Computed values

Cu$_4$Si$_5$S$_8$ (space group I$\bar{4}$)
functional: DFT-PBEsol
remark: with PBEsol standing in
average ²⁹Si chemical shielding σ$_{iso}$: 312 ppm